At the DFT (r2SCAN) level, Pt3HgZn2 (P4/mmm, #123) shows a magnetic moment per formula unit of 0.00 μB.
According to DFT (r2SCAN), GdMg2Co (Cmcm, #63) (remark: the magnetic order is undecided) has a net moment of 6.33 μB/formula unit.
According to DFT (r2SCAN), CuBeSi3 (P3m1, #156) has a magnetic moment of 0.00 μB/formula unit.
According to r2SCAN+U, VMoF6 (Imma, #74) has a magnetic moment of 5.00 μB per formula unit.
According to DFT-PBEsol, Co4Cu5 (I4/mmm) (remark: another spin order may be lower) has a total spin moment of 6.02 μB/formula unit.
At the PBE+D3(BJ) level, NbV3S4Se4 (P3m1, #156) (remark: another spin order may be lower) shows a total spin moment of 2.66 μB/formula unit.
At the DFT (r2SCAN) level, Sc2Ta3Hg2GaB10 (P3m1) shows a total spin moment of 0.00 μB/formula unit.
At the DFT (r2SCAN) level, Cr8Ni3Al (C2/m) shows a net magnetic moment of 0.2 μB per formula unit.
At the r2SCAN+rVV10 level, Cu2ThI6 (C2/m, #12) shows a magnetic moment of 0.00 μB per formula unit.
At the DFT (r2SCAN) level, TiTaAuB (Cmcm, #63) shows a magnetic moment per formula unit of 0.00 μB.
At the DFT (r2SCAN) level, CaIr3Ge2 (P6/mmm, #191) shows a magnetic moment per formula unit of 0.00 μB.
According to DFT (r2SCAN), ThRh2Si2 (I4/mmm) has a magnetic moment of 0.00 μB per formula unit.
According to DFT-PBEsol, alpha-quartz BeF2 has a total magnetic moment per formula unit of 0.00 μB.
At the r2SCAN+rVV10 level, ThPt (Cmcm, #63) shows a total magnetic moment of 0.00 μB per formula unit.
At the hybrid DFT (HSE06) level, GdPdBi (F-43m) (remark: other calculations of this phase find no net moment) shows a total magnetic moment of 7.00 μB per formula unit.
At the DFT-PBE level, Rb2HfF6 (Fm-3m, #225) shows a net magnetic moment of 0.00 μB per formula unit.